Calculated properties

orthorhombic barium zinc oxide (BaZnO$_{2}$) (Cmcm, No. 63) / r2SCAN meta-GGA / principal component of the electric field gradient at the barium site 4.97 ×10²¹ V/m² / η$_{Q}$(Ba) 0.78 / Ba NQCC (absolute value) 28.4 MHz / highest Ba NQR frequency 15.6 MHz / principal component of the electric field gradient at the zinc site -1.73 ×10²¹ V/m² / η$_{Q}$(Zn) 0.48
RbIrF5 (C2/c) / r2SCAN meta-GGA / principal component of the electric field gradient at the rubidium site 1.13 ×10²¹ V/m² / η$_{Q}$(Rb) 0.65 / Rb NQCC (absolute value) 3.65 MHz / highest Rb NQR frequency 1.95 MHz
orthorhombic manganese(II) tetraborate (MnB$_{4}$O$_{7}$) (Cmcm, No. 63) / r²SCAN+U / principal component of the electric field gradient at the manganese site 2.66 ×10²¹ V/m² / η$_{Q}$(Mn) 0.56 / Mn NQCC (absolute value) 21.2 MHz / highest Mn NQR frequency 6.04 MHz
tetragonal Nb$_{2}$AuGa (P4/mmm, No. 123) / r2SCAN meta-GGA / principal component of the electric field gradient at the niobium site -4.25 ×10²¹ V/m² / η$_{Q}$(Nb) 0.32 / Nb NQCC (absolute value) 32.9 MHz / highest Nb NQR frequency 5.44 MHz / principal component of the electric field gradient at the gallium site -8.51 ×10²¹ V/m² / η$_{Q}$(Ga) 0.00